[PBEsol+DMFT at 600 K with a fixed double counting] triclinic TiV₅ (space group P1̄): magnetic-ion contribution to the states at the poorer edge of the DMFT gap (0 if there is no gap or a wide band sets it) = 0.00 %, electronic heat capacity coefficient by DMFT = 24.18 mJ/(mol K²)
[PBEsol with the coupling to phonons] C40 niobium disilicide (space group P6₂22): Sommerfeld coefficient = 3.48 mJ/(mol K²); vs experiment: Sommerfeld coefficient = 3.45 mJ/(mol K²) (low-temperature specific heat)
[DFT-PBEsol] orthorhombic HfPtSi (space group Pnma): lowest zone-center optical phonon frequency (negative if imaginary) = 76.95 cm-1, average linear CTE at 300 K = 7.603 ×10⁻⁶ K⁻¹, Grüneisen coefficient at a temperature of 300 K = 2.000, molar heat capacity at constant pressure and 300 K = 68.94 J/(mol K), absolute entropy at 298.15 K = 94.11 J/(mol K)
[DFT-r2SCAN] monoclinic Sc₂Mn₂Ga₂C (space group C2/m): energy above the ground-state hull = 0.0 meV atom⁻¹, E_coh per atom = 4.50 eV per atom, N(EF) = 0.24 per eV per atom, bare Sommerfeld coefficient = 3.92 mJ/(mol K²), ρ = 5.35 g/cm³
[DFT-r2SCAN] tetragonal Cr₃Ir₅ (space group I4/mmm): energy above the ground-state hull = 0.0 meV atom⁻¹, E_coh per atom = 6.01 eV per atom, N(EF) = 0.68 per eV per atom, bare Sommerfeld coefficient = 12.80 mJ/(mol K²), ρ = 16.9 g/cm³, DFT+SOC formation energy = -0.254 eV per atom
[DFT-r2SCAN] tetragonal La₁₂In₃Bi (space group P4/mmm): energy above the ground-state hull = 26 meV atom⁻¹, E_coh per atom = 3.98 eV per atom, N(EF) = 1.24 per eV per atom, bare Sommerfeld coefficient = 46.7 mJ/(mol K²), ρ = 7.03 g/cm³, DFT+SOC formation energy = -0.435 eV per atom
[PBEsol+DMFT] Zr4NiGe (space group I422): Sommerfeld constant = 16.866 mJ/(mol K²)
[DFT-r2SCAN] orthorhombic LaNi₂SnN (space group Cmcm): energy above the ground-state hull = 94 meV atom⁻¹, E_coh per atom = 4.90 eV per atom, N(EF) = 0.55 per eV per atom, bare Sommerfeld coefficient = 6.50 mJ/(mol K²), ρ = 7.90 g/cm³, DFT+SOC formation energy = -0.641 eV per atom